First-principles data

According to r2SCAN+rVV10, C10H6AgNO2 [C2/c, No. 15] has an interlayer distance in the bulk crystal of 3.17 Å and a distance of closest approach between atoms of different layers of 2.10 Å.
At the r2SCAN+rVV10 level, AsP3 [Pm, No. 6] shows an interlayer distance in the bulk crystal of 5.51 Å and a distance of closest approach between atoms of different layers of 3.32 Å.